r2SCAN with the coupling to phonons predicts that AuAs2 (C2/c) has a Sommerfeld coefficient γ in r2SCAN of 4.89 mJ/(mol K²). DFT (r2SCAN) gives AlTiN2 (P4/mmm) (at 600 K) a frequency below which heat is carried (50%) of 169 cm-1 and a frequency below which heat is carried (90%) of 341 cm-1. PET-OMat-S (machine-learned potential) predicts that MgScPdNi (F-43m) has a longitudinal speed of sound in a polycrystal of 4.884 km/s, a transverse speed of sound in a polycrystal of 2.285 km/s and an elastic Debye temperature of 303.0 K. DFT (r2SCAN) predicts that α-B2O3 (P3121) has an energy above hull of 0.0 meV/atom, a cohesive energy of 6.72 eV/atom and a density of 2.52 g/cm³. Experimentally, B2O3 (P3121) has a cohesive energy of 6.4718 eV per atom (hexagonal, 0 K) and a density of 2.56 g/cm³ (B2O3-I (hexagonal)).